MnVO₄ in C2/c (double counting: following, bands: r2scan, kelvin: 600, wavelength: 633) was studied in r²SCAN+DMFT at 600 K with no U on the anions, paramagnetic, at long wavelengths, where its DMFT refractive index n in the long-wavelength limit equals 2.33.